DFT results

Rb2Hg2UBr6 (C2/m, #12) was studied in r2SCAN+rVV10, where its magnetic moment equals 0.00 μB per formula unit.

NiRh5Al6 (Immm, #71) was studied in DFT (r2SCAN), where its magnetic moment equals 0.5 μB per formula unit.